Electrons as charge carriers in K2CaV2O7 (#2) was studied in r2SCAN + spin-orbit coupling (remark: The electrons are so heavy that they may hop rather than move in bands, which the calculation assumes), where its maximum PF/τ at 300 K equals 3.4 ×10¹⁰ W/(m K² s), its maximum PF/τ at 600 K equals 3.2 ×10¹⁰ W/(m K² s) and its maximum PF/τ at 900 K equals 2.7 ×10¹⁰ W/(m K² s).
Within r2SCAN+rVV10, C14H14BrN (#2) is found to have an unsigned quadrupole coupling constant (QCC) of Br of 545 MHz and a highest ν_NQR(Br) of 273 MHz.
Within DFT (r2SCAN), a neutral vacancy on the indium sublattice (VIn) in RhIn3 (#136) (Wyckoff 4c, x = 0, y = 0.5, z = 0, indium-rich) is found to have an unrelaxed formation energy E_f of 1.54 eV and a change in total magnetic moment of 0.0 Bohr magnetons.
Within hybrid DFT (HSE06), a tantalum-for-magnesium substitution (TaMg) in ordered Mg0.125Zn0.875Se (#216) (remark: further charges may be stable) is found to have a ZPL of the conduction-band-to-defect transition (initial charge state +2) of 1.53 eV, a lattice relaxation energy for electron capture by the +2 charge state of 0.26 eV, a mean phonon energy ħω for electron capture at q = +2 of 26 meV, a lower bound on the HR factor for electron capture at charge +2 of 10.0, a classical activation energy for non-radiative electron capture by a centre of charge +2 of 1.57 eV and a PL peak position for radiative electron capture by the +2 charge state of 1.28 eV.
neptunium(III) bromide (#176) was studied in r2SCAN+rVV10, where its electron DOS mass mde equals 30 m_e, its effective density of states in the conduction band at 300 K equals 4.2e+21 cm^-3, its separation between the lowest conduction band and the next one of the same spin equals 0.00 eV, its effective mass of a hole (m*h) equals 38 m_e, its mh* (DOS) equals 24 m_e and its effective density of states for holes at T = 300 K equals 3e+21 cm^-3.
Within r2SCAN with HSE06 band edges, CrP2 in contact with AlGaN2(0001) (remark: this method failed its lab check) is found to have an n-type barrier height of 1.55 eV and a p-type barrier height of 2.64 eV.
PdAsO4 (#30) was studied in DFT (r2SCAN), where its average volume per atom equals 10.1 A^3/atom.
MgZn4Ga2 (#2) was studied in DFT (r2SCAN), where its C11 equals 108 GPa, its C12 equals 39.1 GPa, its C13 equals 40.4 GPa, its C22 equals 166 GPa, its C23 equals 55.0 GPa and its C33 equals 62.4 GPa.